First-principles data

r2SCAN+rVV10 predicts that non-crystalline Ge49Te17Se29S5 (at.%) (remark: a learned potential made the glass) has a mass per unit volume of 4.991 g cm⁻³, a tensile modulus of 30.526 GPa, an average coordination number of 2.997, an average bond distance of 2.562 angstrom and a ΔE_form of -0.064 eV atom⁻¹.